DFT results

According to DFT (PBEsol), LaZn [#221] has a compression modulus of 53 GPa. At the DFT (PBEsol) level, AlBP2 [#115] (+2% strain applied along the [100] axis) shows a compression modulus of 110 GPa. According to SevenNet-l3i5 (machine-learned potential), In4P2AsN [#160] has a compression modulus of 61 GPa. At the PET-OMAD-S (machine-learned potential) level, Pt5InP [P4/mmm] shows a compression modulus of 219 GPa. According to DFT (r2SCAN), NdVO4 [I41/amd] has a compression modulus of 128 GPa. At the PET-OMat-S (machine-learned potential) level, ScAl2GaN4 [#166] shows a compression modulus of 219 GPa. According to DFT (PBEsol), MgZnSSe [#25] (+1.6% (010) biaxial strain) has a compression modulus of 57 GPa. At the DFT (PBEsol) level, iridium(IV) oxide (IrO2) [#136] shows a compression modulus of 301 GPa. According to r2SCAN+rVV10, Cs2Ag2ZrTe4 [#21] has a compression modulus of 23 GPa. According to DFT (PBEsol), SnGeSSe [#160] has a compression modulus of 49 GPa. At the DFT (r2SCAN) level, RbNaLi4Sb2 [#166] shows a compression modulus of 18 GPa. According to DFT (PBE), DyAu2Ga [#14] has a compression modulus of 98 GPa. At the DFT (r2SCAN) level, Zr2TiFe3Si3 [#46] shows a compression modulus of 146 GPa. Experimentally, GeTe (R3m) has a bulk modulus of 49.9 GPa. According to DFT (PBEsol), α-GeTe [R3m] has a compression modulus of 44 GPa. As measured, LiBr (Fm-3m) has a bulk modulus of 24.3 GPa (piston volume). At the PET-OMAD-S (machine-learned potential) level, NaCl-type lithium bromide shows a compression modulus of 30 GPa. According to DFT (r2SCAN), CoMnO3(OH) [#11] has a compression modulus of 216 GPa.